formula; space group; functional; cell volume (Z = 4) [Å³]
BiSb2Se5; Pnnm; r²SCAN+rVV10; 897.9